DFT results

Formula  Symmetry  System  Functional  Remark  Result
monoclinic C13H11F6N4P  P2_1/m  -  r²SCAN+rVV10  -  energy offset between the first and second valence bands 0.00 eV
orthorhombic Cd3TeS2  Fdd2  S vacancy (VS), 8a site, fractional coordinates 0, 0, 0.14, growth limit where the defect forms most readily  r²SCAN+rVV10 with HSE06 band edges  further charges may be stable  formation energy E_f of the defect with charge +2 for a Fermi level at the top of the valence band -0.33 eV; formation energy E_f of the defect with charge 0 for a Fermi level at the top of the valence band 1.32 eV
tetragonal InAlSe2  I4/mcm  -  r²SCAN+rVV10  -  maximum phonon frequency 443 cm-1; mean vibrational frequency 168 cm-1; θD (from mean phonon frequency) 323 K; largest phonon band gap 88 cm-1; zero-point energy 31.3 meV atom⁻¹; cv at 298 K 0.308 kJ/(kg K)
monoclinic Cu2HgSiTeS3  Cm  -  r²SCAN  signs depend on the cell's orientation  e31 component of the piezoelectric stress tensor 0.15 C m⁻²; e32 component of the piezoelectric stress tensor 0.15 C m⁻²; e33 component of the piezoelectric stress tensor 0.08 C m⁻²; e35 component of the piezoelectric stress tensor 0.01 C m⁻²
orthorhombic La3Au4Zn2  Amm2  -  r²SCAN  -  calculated bandgap energy 0.00 eV
stannite Cu2CoSiS4  -  -  GGA-PBEsol  not the ground state  magnetic moment 0.36 μB/atom
HfTiSe2Te2  Pm  -  rVV10  -  frequency of the lowest Γ-point optical mode (negative values denote imaginary frequencies) 63.89 cm-1
Ca2MnTiO6  P21/c  -  r²SCAN+U  -  bulk/shear modulus ratio 1.70; speed of longitudinal sound waves 8.96 km/s; transverse sound velocity 5.15 km/s; average sound velocity 5.72 km/s; Debye temperature 772 K; κ_min 2.2 W m⁻¹ K⁻¹
tetragonal Ca2Cu4InGa3  P-4m2  -  r²SCAN  -  width of the hyperbolic region 0.00 eV; ⟨ε2^inter⟩ (800–2500 nm) 38
Bi2AuF12  P-1  -  r²SCAN+rVV10  -  magnetic transition temperature from mean-field theory (MFT) 30 K; Weiss constant θ -22 K
triclinic Sn3Si4C3  P1  Ge-for-C substitution (GeC) (site 3 of 3), substituted fraction x = 1/9  LDA  doubtful: it includes the strain energy of another functional's geometry  substitutional energy -0.40 eV
C8H10Br3Cu2NO2  P-1  -  r²SCAN+rVV10  -  electron DOS effective mass 9.4 m_0; effective density of states at the conduction band edge at 300 K 7.3e+20 cm^-3; CB1–CB2 separation 0.09 eV; hole eff. mass 4.8 m_0; hole density-of-states effective mass 7.7 m_0; effective valence band density of states (300 K) 5.4e+20 cm^-3